First-principles data

triclinic NiSn3Ge8Te12 [No. 1] / r2SCAN+rVV10 / formation energy per atom -0.06 eV/atom
LaAg2In3 [Immm] / r2SCAN / occupation n_5s per In atom 1.2 / barycentre of the filled part of the In 5s band referenced to the Fermi energy -5.48 eV / occupation n_5p per In atom 2.1 / barycentre of the filled part of the In 5p band referenced to the Fermi energy -2.66 eV
α-Ga2O3 [No. 167] / r2SCAN with HSE06 band edges / p-type doping limit above the VBM 1.11 eV / depth of the n-type pinning level below EC -0.35 eV
hexagonal LaYRu [No. 189] / r2SCAN / N_5d(EF) of La in states/(eV·La atom) 0.80 / N_4f(EF) of La in states/(eV·La atom) 0.069 / N_4d(EF) of Y in states/(eV·Y atom) 0.64 / N_4d(EF) of Ru in states/(eV·Ru atom) 0.31
tetragonal Zr2Ti2PbAs [No. 107], on the lattice of Zr2Ti2PbSb / HSE06 / calculated electronic band gap 0.00 eV
triclinic La11AgNb4O28 [No. 1] / HSE06 / calculated electronic band gap 2.53 eV
hexagonal TiCu3Al2 [No. 194] / HSE06 / V/N 13.7 Å³/atom
Cs2AgNbS4 [Fddd], (010) surface, 14.1 Å film / r2SCAN / calculated minimum direct band gap 2.022 eV
tetragonal Sc4Au4Cu3Ag [No. 107] / PET-MAD-S 1.6 (machine-learned potential) / polycrystalline transverse sound velocity 2.037 km s⁻¹ / Debye characteristic temperature from elastic data 263.2 K
CaAuSi2 [P21/m] / r2SCAN / ε″ (interband, 3 eV) 19 / ε″ (interband, 5 eV) 6.9
Y4Al4O11 [P1] / r2SCAN / average electron effective mass 2.20 m_0
trigonal Fe2In3 [No. 164] / HSEsol / lowest q = 0 optical phonon frequency ν_opt (minus sign if imaginary) -223.4 cm^-1